| crystal | space group | method | result |
|---|---|---|---|
| monoclinic RuMnLiO6 | C2, no. 5 | HSE06 | computed least direct gap 1.58 eV |
| triclinic NpCaLi2Cl8 | P-1, no. 2 | HSE06 | computed least direct gap 3.56 eV |
| monoclinic Cs6H3Br2Cl | C2/m, no. 12 | r2SCAN+rVV10 | computed least direct gap 3.44 eV |
| orthorhombic AgRb3S2 | Ibam, no. 72 | HSE06 | computed least direct gap 2.89 eV; computed band gap with spin-orbit coupling 2.89 eV |
| tetragonal Ag2TeF6 | P42/mnm, no. 136 | HSE06 | computed least direct gap 4.40 eV; computed band gap with spin-orbit coupling 3.86 eV |
| O1-NiO2 | P-3m1, no. 164 | HSE06 | computed least direct gap 2.75 eV |
| triclinic C10H6N2O2 | P-1, no. 2 | HSE06 | computed least direct gap 2.69 eV; computed band gap with spin-orbit coupling 2.64 eV |
| hexagonal BaZnCO3F2 | P63/m, no. 176 | HSE06 | computed least direct gap 7.21 eV |